Task: estimate the DFT (r2SCAN) result for orthorhombic YScRh intermetallic (Pnma).
Answer: minimum Sc–Rh interatomic distance 2.64 Å and minimum Y–Rh interatomic distance 2.93 Å

Task: estimate the r²SCAN+rVV10 result for Hf0.7Zn0.3Ox glass (remark: a learned potential made the glass; this method failed its lab check; its conductivities tend to be low).
Answer: κ_AF at 100 K 0.426 W/mK, κ_AF at 150 K 0.580 W/mK, κ_AF at 200 K 0.695 W/mK, κ_AF at 250 K 0.779 W/mK, κ_AF at 400 K 0.913 W/mK and κ_AF at 500 K 0.953 W/mK

Task: estimate the SevenNet-0 (machine-learned potential) result for Cs3NaNb4O12 (Im-3m) (remark: without LO-TO splitting).
Answer: highest Γ-point phonon frequency 759 cm⁻¹

Task: estimate the r²SCAN+rVV10 result for cubic AgTe3 (silver telluride) (Im-3m).
Answer: real part of the dielectric function at 633 nm -17 and imaginary part of the relative permittivity at 633 nm 4.3

Task: estimate the DFT (r2SCAN) result for RuIrO3 (Pm).
Answer: theoretical density 10.29 g/cc, E_compound − E_competing phases 84 meV per atom, atomization energy per atom 5.31 eV/atom and Fermi-level density of states 0.44 per eV per atom

Task: estimate the DFT (r2SCAN) result for trigonal Ti10CuSn7 intermetallic (P-31m).
Answer: number of electrons in occupied 3d states per Ti atom 3.0, DOS-weighted average of E − E_F over occupied Ti 3d states -1.41 eV, number of electrons in occupied 3d states per Cu atom 9.7, DOS-weighted average of E − E_F over occupied Cu 3d states -3.36 eV, number of electrons in occupied 5s states per Sn atom 1.4 and DOS-weighted average of E − E_F over occupied Sn 5s states -7.92 eV

Task: estimate the DFT (r2SCAN) result for cubic MgZrRhAl intermetallic (F-43m).
Answer: largest component of the Pockels tensor 0.28 pm/V, largest product of the cubed refractive index and the Pockels coefficient 26.0 pm/V, maximum n³r/ε with ε along the applied field 0.67 pm/V and refractive index 4.517

Task: estimate the DFT-PBEsol result for ilmenite CdSnO3 (R-3).
Answer: lowest zone-center optical phonon frequency (negative if imaginary) 102.7 cm⁻¹

Q: What does DFT (r2SCAN) give for trigonal Hf2TiC3 (hafnium titanium carbide) (P-3m1)?
A: The total magnetic moment per atom is 0.00 μB/atom.

Task: estimate the r²SCAN+rVV10 shifted to the HSE06 gap result for monoclinic K3UV2Se6 (potassium uranium vanadium selenide) (C2/m).
Answer: calculated absorption onset energy minus bandgap 0.08 eV, threshold energy for direct absorption of 10 per micrometer 1.43 eV and ideal solar cell efficiency for a 0.5 μm thick absorber with direct absorption only 28.4 %

Q: What does r²SCAN with HSE06 band edges give for a LaS/GaP(001) Schottky junction (remark: this method failed its lab check)?
A: The n-type SBH is 0.92 eV and the p-type SBH is 1.31 eV.

Task: estimate the r²SCAN+rVV10 result for Pt2B(0001) (P63/mmc) on a Ru(10-11) (P63/mmc) substrate.
Answer: work of separation W_sep 4.55 J m-2, d_min (film–substrate) 2.65 Å and V_CPD 0.364 eV

Q: What does DFT (r2SCAN) give for orthorhombic Ca2YPt3 intermetallic (Cmmm)?
A: The elastic shear modulus is 35.9 GPa, the Young modulus is 94.3 GPa, the Poisson's ratio is 0.31, the theoretical density is 9.95 g/cc, the incompressibility K is 84.8 GPa and the universal elastic anisotropy (A_U) is 0.01.

Task: estimate the SOGGA result for HfNb2AlC2 (P63/mmc).
Answer: enthalpy of formation -0.74 eV/atom

Q: What does DFT-PBEsol give for monoclinic Ba4CoNi3Ga8 intermetallic (Cm)?
A: The DOS within ~0.4 eV of E_F is 0.634 states/eV per atom.

Task: estimate the r²SCAN+U result for tetragonal CrZrNbO6 (chromium zirconium niobium oxide) (P42nm).
Answer: effective mass of electrons in the (001) plane 1.9 m₀ and m_e* along c 1.1 m₀

Task: estimate the DFT-PBEsol result for YNb3C3 (Cm).
Answer: theoretical density 7.07 g/cc and Fermi-level density of states 0.26 per eV per atom

Task: estimate the DFT (r2SCAN) result for Remeika phase La3Ru4Sn13.
Answer: magnitude of C_Q(Ru) 28.9 MHz and highest NQR transition frequency for Ru 8.66 MHz

Q: What does DFT (r2SCAN) give for monoclinic barium dititanate (C2)?
A: The lowest zone-center optical phonon frequency (negative if imaginary) is 73.36 cm⁻¹.

Task: estimate the r²SCAN+rVV10 result for orthorhombic Cs3WS4 (cesium tungsten sulfide) (Pnma).
Answer: absolute value of the spin moment μ_S at the W site (SOC included) 0.42 Bohr magnetons

Q: What does DFT (r2SCAN) give for tetragonal Mg2Ni2PtZn5 intermetallic (P4/mbm)?
A: The number of electrons in occupied 3d states per Ni atom is 9.2, the DOS-weighted average of E − E_F over occupied Ni 3d states is -1.86 eV, the number of electrons in occupied 5d states per Pt atom is 9.4, the DOS-weighted average of E − E_F over occupied Pt 5d states is -3.52 eV, the number of electrons in occupied 3d states per Zn atom is 10 and the DOS-weighted average of E − E_F over occupied Zn 3d states is -7.68 eV.

Q: What does DFT (r2SCAN) give for orthorhombic VWAl intermetallic (Cmcm)?
A: The mean atoms-in-molecules (AIM) basin volume for V is 10.8 Å3, the mean atoms-in-molecules (AIM) basin volume for W is 21.4 Å3 and the mean atoms-in-molecules (AIM) basin volume for Al is 11.3 Å3.

Task: estimate the r²SCAN+rVV10 result for triclinic C15H13N3O5 (P-1).
Answer: electron mass 4° off the a-axis 7.3 m₀ and m_e* at 16° from [01−1] 22 m₀

Q: What does r²SCAN+U give for monoclinic Cu4VCl6F (Cm)?
A: The number of electrons in occupied 2p states per F atom is 5.7 and the DOS-weighted average of E − E_F over occupied F 2p states is -6.02 eV.

Task: estimate the r²SCAN+rVV10 with HSE06 band edges result for Ba on Cs's site in CsAsSe2 (Pbca) (in the growth that favours it most).
Answer: defect formation energy at the valence band maximum (q = +1) 0.34 eV and defect formation energy at the valence band maximum (q = -1) 3.25 eV

Q: What does r²SCAN+U give for eldfellite (sodium iron(III) sulfate)?
A: The energy above the hull (EAH) is 0.0 meV per atom and the theoretical density is 3.04 g/cc.

Q: What does r²SCAN+rVV10 give for rhombohedral TlTbSe2 (thallium terbium selenide) (R-3m)?
A: The B/G is 1.71, the longitudinal sound velocity is 3.30 km/s, the transverse acoustic velocity is 1.89 km/s, the Debye-averaged speed of sound is 2.10 km/s, the Debye temp. is 204 K and the κ_min is 0.42 W/mK.

Task: estimate the r²SCAN+rVV10 result for CaBi3 (P-1).
Answer: density of states at the Fermi energy including spin-orbit interaction 0.29 per eV per atom

Task: estimate the DFT (r2SCAN) result for the (0001) surface of LaCuSi (P63/mmc) (ending in CuSi over La).
Answer: WF 5.05 eV

Task: estimate the HISS result for tetragonal LaHfIr2 intermetallic (P4/mmm).
Answer: incompressibility 160 GPa

Task: estimate the r²SCAN with spin–orbit coupling result for monoclinic SrPt4As6 (strontium platinum arsenide) (C2/c) (remark: The undoped crystal's own electrons and holes change the coefficient by 10 μV/K or more up to 10¹⁹ per cm³ at 600 K and up to 10²⁰ at 900 K, and the second set's often at heavier doping and lower temperature too. Those values, of which some even have their sign reversed, hang on the gap, and on giving electrons and holes the same relaxation time. r2SCAN usually makes a gap too narrow. HSE06 gives these bands a gap of 0.49 eV).
Answer: Seebeck coefficient α at 300 K without doping -119 uV/K, Seebeck coefficient α at 600 K without doping -60 uV/K and Seebeck coefficient α at 900 K without doping -62 uV/K

Q: What does DFT (r2SCAN) give for cubic Sr3B2N4 (Pm-3m)?
A: The most intense Raman peak is 1114 cm⁻¹, the area fraction of the most intense Raman line in per cent is 34, the Raman efficiency of the strongest peak is 91 ×10⁻⁹ per cm per sr, the total Raman efficiency S_tot is 270 ×10⁻⁹ per cm per sr and the orientationally averaged clamped-ion permittivity is 3.88.